Computed values

At the PBE+D3(BJ) level, a 2D sheet of trigonal Cd2AsI in P3m1 (1L) shows a cleavage energy of 0.3 J/m2. At the LDA level, a 2D sheet of hexagonal BP in P6_3/mmc (1L) shows a cleavage energy of 0.2 J/m2. At the PET-MAD-S 1.6+D3(BJ) (machine-learned potential) level, a 2D sheet of monoclinic ZrSnSSe3 in Cm (2-layer) shows a cleavage energy of 0.3 J/m2. At the PBE+D3(BJ) level, a sheet of BiSbI6 in P312 (2 layers) shows a cleavage energy of 0.2 J/m2. According to PBE+D3(BJ), a 2D sheet of 1T'-MoTe2 (1L) has a cleavage energy of 0.6 J/m2. At the rev-vdW-DF2 level, a sheet of rhombohedral GeSe in R3m (2 layers) shows a cleavage energy of 0.7 J/m2. According to PET-MAD-S 1.6+D3(BJ) (machine-learned potential), a 2D sheet of monoclinic W2S3Se in Cm (1L) has a cleavage energy of 0.5 J/m2. At the PBE+D3(BJ) level, a 2D sheet of orthorhombic ZrMoS4 in Pmmn (2-layer) shows a cleavage energy of 0.5 J/m2. According to PBE+D3(BJ), a 2D sheet of monoclinic Bi2Sb2Te5Se in Cm (1L) has a cleavage energy of 0.4 J/m2. According to r2SCAN+rVV10, a sheet of Mo2S3Se in P21/m (1 layer) has a cleavage energy of 0.4 J/m2. At the MACE-MPA-0+D3(BJ) (machine-learned potential) level, a 2D sheet of rhombohedral BiSbTe3 in R3m (1L) shows a cleavage energy of 0.5 J/m2. At the PET-OMAD-S+D3(BJ) (machine-learned potential) level, a 2D sheet of monoclinic Sn2PtS2Se4 in Cm (2-layer) shows a cleavage energy of 0.7 J/m2. At the MACE-MPA-0+D3(BJ) (machine-learned potential) level, a 2D sheet of tetragonal Li4OI2 in I4/mmm (2-layer) shows a cleavage energy of 0.5 J/m2. At the PBE+D3(BJ) level, a 2D sheet of monoclinic Mo3SSe3Te2 in Cm (2-layer) shows a cleavage energy of 0.5 J/m2. At the r2SCAN+D3(BJ) level, a sheet of SnSTe in P3m1 (1 layer) shows a cleavage energy of 0.3 J/m2. According to PBE+D3(BJ), a 2D sheet of monoclinic InGaSe2 in C2/m (2-layer) has a cleavage energy of 0.5 J/m2. According to PBE+D3(BJ), a 2D sheet of 2H-WSSe (1L) has a cleavage energy of 0.6 J/m2. At the PBE+D3(BJ) level, a 2D sheet of rhombohedral InTe in R3m (1L) shows a cleavage energy of 0.3 J/m2. According to PBE+D3(BJ), a sheet of Pb3SnI8 in P2/m (2 layers) has a cleavage energy of 0.2 J/m2. According to PBE+D3(BJ), a sheet of BiSbS3 in R3m (2 layers) has a cleavage energy of 0.4 J/m2. According to r2SCAN+D3(BJ), a 2D sheet of tetragonal BaSnF4 (2-layer) has a cleavage energy of 0.3 J/m2. At the PBE+D3(BJ) level, a sheet of InGaS2 in R3m (1 layer) shows a cleavage energy of 0.3 J/m2. At the r2SCAN+D3(BJ)-ATM level, a 2D sheet of 3R-WS2 in R3m (2-layer) shows a cleavage energy of 0.3 J/m2. At the PET-OMAD-S+D3(BJ) (machine-learned potential) level, a sheet of Hg3B2O6 in R-3c (1 layer) shows a cleavage energy of 0.5 J/m2. At the PET-OMat-S+D3(BJ) (machine-learned potential) level, a 2D sheet of trigonal Ga2TeSe in P-3m1 (2-layer) shows a cleavage energy of 0.3 J/m2. According to PBE+D3(BJ), a 2D sheet of trigonal Sn4SeS7 in P3m1 (2-layer) has a cleavage energy of 0.3 J/m2. According to PET-OMAD-S+D3(BJ) (machine-learned potential), a sheet of W5S6Se4 in Cm (2 layers) has a cleavage energy of 0.9 J/m2. At the MACE-MPA-0+D3(BJ) (machine-learned potential) level, a 2D sheet of orthorhombic HfZr2TiS8 in Amm2 (2-layer) shows a cleavage energy of 0.4 J/m2. According to PBE+D3(BJ), a 2D sheet of monoclinic BiSb3SeTe5 in Cm (1L) has a cleavage energy of 0.5 J/m2. According to PBE+D3(BJ), a 2D sheet of 1T-SnSe2 (1L) has a cleavage energy of 0.4 J/m2. At the PBE+D3(BJ) level, a 2D sheet of monoclinic Ga4TeSe3 in P2/m (2-layer) shows a cleavage energy of 0.3 J/m2. According to rev-vdW-DF2, a 2D sheet of rhombohedral Cu2ReBr6 in R-3 (1L) has a cleavage energy of 0.3 J/m2.